| Compound | Space group | Method | Result |
|---|---|---|---|
| Au3 Pd2 Sn2 | #12 | PBEsol | cell volume V 249.1 Å³; number of atoms in the cell 14 |
| Au3 Bi1 Se4 | #121 | PBEsol | cell volume V (16 atoms) 432.3 Å³; volume per atom 27.02 Å³ |
| BiSb3Te6 | R-3m | r2SCAN+rVV10 | unit-cell volume (hexagonal axes) 2006 Å³; number of formula units Z 6 |
| rutile OsO2 | - | BEEF-vdW | cell volume (6 atoms) 66.18 Å³ |
| Ba1 Ge4 Mg2 Sr1 Zn4 | #12 | r2SCAN | cell volume 514.0 Å³; number of formula units Z 2 |
| Mo4ZnAlC2 | P-6m2 | r2SCAN | cell volume (Z = 1) 105.6 Å³; volume per atom 13.20 Å³ |
| Cd5 O1 Te4 | #119 | r2SCAN | unit cell volume 600.5 Å³; number of formula units Z 2; volume per atom 30.02 Å³ |
| Al1 P3 | #166 | r2SCAN+rVV10 | conventional cell volume (hexagonal axes) 407.5 Å³; number of atoms in the cell 24 |
| Bi1 Sb1 Te3 | #160 | PBE+D3(BJ) | cell volume (hexagonal axes) 487.8 Å³; number of formula units Z 3 |
| NaMo6Se8 | R-3 | r2SCAN | unit cell volume (hexagonal axes) 964.4 Å³; number of atoms in the cell 45 |
| C12H16NiO2Te8 | #2 | HSE06+D3(BJ) | unit cell volume 541.6 Å³; number of atoms in the cell 39 |
| alpha-CdSO4 | Pmn21 | r2SCAN+D4 | unit cell volume 144.7 Å³; number of atoms in the cell 12 |